- (0001)-oriented Pd3Te4 surface in R-3m: vdW-DF-cx specific surface energy 0.41 J m-2
- (12-1)-oriented Sc11InAl12N24 surface in Pm: r²SCAN specific surface energy 1.79 J m-2